a calculation of effective masses (r2SCAN on HSE06's structure, without spin-orbit coupling) predicts that orthorhombic BaNbO2N (Pma2) has a m_h* along the lightest direction of 0.19 mₑ, a m_h* along the heaviest direction of 17.7 mₑ, a VB1–VB2 splitting at the VBM of 1.17 eV, a minimum energy separation to the next conduction band for states near the CBM of 0.16 eV, a smallest separation ΔE_min to the next band for near-edge hole states of 1.03 eV and a mean m* of the heavier charge carrier (r²SCAN) of 0.47 mₑ. a calculation of effective masses (r2SCAN on HSE06's structure, without spin-orbit coupling) gives xenotime-type scandium arsenate a m_h* along the lightest direction of 2.12 mₑ, a m_h* along the heaviest direction of 6.23 mₑ, a VB1–VB2 splitting at the VBM of 0.40 eV, a minimum energy separation to the next conduction band for states near the CBM of 0.77 eV and a smallest separation ΔE_min to the next band for near-edge hole states of 0.07 eV. a calculation of effective masses (r2SCAN on HSE06's structure, without spin-orbit coupling) predicts that monoclinic In3AlAs2Te3 (Cm) has a m_h* along the lightest direction of 0.25 mₑ, a hole DOS mass of 1.64 mₑ, a VB1–VB2 splitting at the VBM of 1.04 eV and a smallest separation ΔE_min to the next band for near-edge hole states of 0.74 eV. r2SCAN meta-GGA gives rhombohedral AuAlS2 (R-3m) a m_h* along the lightest direction of 0.67 mₑ, a m_h* along the heaviest direction of 0.67 mₑ, a VB1–VB2 splitting at the VBM of 1.12 eV, a minimum energy separation to the next conduction band for states near the CBM of 1.84 eV and a minimum vertical separation between the two highest valence bands near the VBM (r2SCAN) of 0.01 eV.